Calculated properties

Nb9VO25 (space group I-4, tetragonal), missing Nb atom, on the 8g position, fractional coordinates 0.12, 0.68, 0.99 by r²SCAN with HSE06 band edges (remark: By its imaginary polar vibration the perfect crystal would distort at 0 K, and these numbers are for the undistorted form) → unpaired electrons (charge +2) 1, unpaired electrons (charge -1) 2, unpaired electrons (charge -5) 0.00
ordered Mg0.5Cd0.5O (space group R-3m, rhombohedral), Mn at the Mg position by r²SCAN with HSE06 band edges → unpaired electrons (charge +2) 3, unpaired electrons (charge +1) 4, unpaired electrons (charge 0) 5
Sr2GaAlSe5 (space group Cmc21, orthorhombic), missing Al atom by r²SCAN+rVV10 with HSE06 band edges (remark: further charges may be stable) → unpaired electrons (charge +2) 1, unpaired electrons (charge +1) 0.00, unpaired electrons (charge -2) 1, unpaired electrons (charge -3) 0.00
SrSnS3 (space group Pnma, orthorhombic), Al at the Sn position by r²SCAN with HSE06 band edges → unpaired electrons (charge +1) 0.00, unpaired electrons (charge 0) 1, unpaired electrons (charge -1) 0.00
Ba2CaF6 (space group Immm, orthorhombic), Y at the Ba position by r²SCAN with HSE06 band edges → unpaired electrons (charge +1) 0.00, unpaired electrons (charge 0) 1, unpaired electrons (charge -1) 0.00, unpaired electrons (charge -2) 1
cotunnite-type CaH2 (space group Pnma), interstitial Cu by r²SCAN with HSE06 band edges → unpaired electrons (charge +3) 0.00, unpaired electrons (charge +2) 1, unpaired electrons (charge +1) 0.00, unpaired electrons (charge -1) 0.00
InAlN2 (space group Pna21), interstitial N by r²SCAN with HSE06 band edges → unpaired electrons (charge +3) 0.00, unpaired electrons (charge +2) 1, unpaired electrons (charge +1) 2, unpaired electrons (charge 0) 1
Cs3IO5 (space group Cmcm, orthorhombic), missing O atom, on the 8g position, fractional coordinates 0.19, 0.75, 0.25 by r²SCAN with HSE06 band edges (remark: further charges may be stable) → unpaired electrons (charge +2) 0.00, unpaired electrons (charge +1) 1, unpaired electrons (charge 0) 0.00
3R-MoTe2, I at the Te position, 3a (0, 0, 0.42) by r²SCAN+rVV10 with HSE06 band edges (remark: further charges may be stable) → unpaired electrons (charge +1) 0.00, unpaired electrons (charge 0) 1
SrGeTeO6 (space group P312, trigonal), N at the O position by r²SCAN with HSE06 band edges → unpaired electrons (charge +3) 0.00, unpaired electrons (charge +2) 1, unpaired electrons (charge +1) 0.00, unpaired electrons (charge 0) 1, unpaired electrons (charge -1) 0.00
ZnGa4As4S (space group R3m, rhombohedral), vanadium at the Zn position by r²SCAN with HSE06 band edges → unpaired electrons (charge +1) 2, unpaired electrons (charge 0) 3
BaSr2F6 (space group I4/mmm, tetragonal), Li at the Sr position by r²SCAN with HSE06 band edges (remark: further charges may be stable) → unpaired electrons (charge 0) 1, unpaired electrons (charge -1) 0.00
C15H10CdO6 (space group P2/c, monoclinic), N at the O position, on the 4g position, fractional coordinates 0.07, 0.16, 0.97 by r²SCAN+rVV10 with HSE06 band edges → unpaired electrons (charge 0) 1, unpaired electrons (charge -1) 0.00
Mg2GeO4 (space group Imma), Ge on Mg's site, site 4c at 0.25 0.25 0.25 by r²SCAN with HSE06 band edges (remark: further charges may be stable) → unpaired electrons (charge +2) 0.00, unpaired electrons (charge +1) 1
TiSiO4 (space group F-43m), N on O's site by r²SCAN with HSE06 band edges → unpaired electrons (charge +1) 2, unpaired electrons (charge 0) 1, unpaired electrons (charge -1) 0.00
KPt2S3 (space group R-3m, rhombohedral), As at the S position by r²SCAN with HSE06 band edges → unpaired electrons (charge +1) 0.00, unpaired electrons (charge 0) 1, unpaired electrons (charge -1) 0.00
chalcopyrite ZnSnN2 (space group I-42d), Ni on Sn's site by r²SCAN with HSE06 band edges → unpaired electrons (charge +2) 0.00, unpaired electrons (charge +1) 1, unpaired electrons (charge 0) 2, unpaired electrons (charge -1) 3
orthorhombic BeSiN2, Li at the Be position by r²SCAN with HSE06 band edges (remark: further charges may be stable) → unpaired electrons (charge 0) 1, unpaired electrons (charge -1) 0.00
Sr4Zr3TiO12 (space group P-1), Al on Ti's site by r²SCAN with HSE06 band edges (remark: further charges may be stable) → unpaired electrons (charge +1) 0.00, unpaired electrons (charge 0) 1, unpaired electrons (charge -1) 0.00
Mg6TiO8 (space group Fm-3m, cubic), Al at the Ti position by r²SCAN with HSE06 band edges (remark: further charges may be stable) → unpaired electrons (charge 0) 1, unpaired electrons (charge -1) 0.00
Ba2InO3F (space group P4/nmm, tetragonal), Sn at the In position by r²SCAN with HSE06 band edges → unpaired electrons (charge +1) 0.00, unpaired electrons (charge 0) 1, unpaired electrons (charge -1) 0.00
LiAsF6 (space group R-3, rhombohedral), S at the F position by r²SCAN with HSE06 band edges (remark: further charges may be stable) → unpaired electrons (charge +3) 0.00, unpaired electrons (charge +2) 1, unpaired electrons (charge +1) 0.00, unpaired electrons (charge 0) 1, unpaired electrons (charge -1) 0.00
MgZn2Se3 (space group Cc, monoclinic), Li at the Zn position, 4a (0.0, 0.25, 0.5) by r²SCAN with HSE06 band edges (remark: further charges may be stable) → unpaired electrons (charge 0) 1, unpaired electrons (charge -1) 0.00
ferroelectric orthorhombic HfO2, Mn at the Hf position by r²SCAN with HSE06 band edges (remark: further charges may be stable) → unpaired electrons (charge +1) 2, unpaired electrons (charge 0) 3, unpaired electrons (charge -1) 4, unpaired electrons (charge -2) 5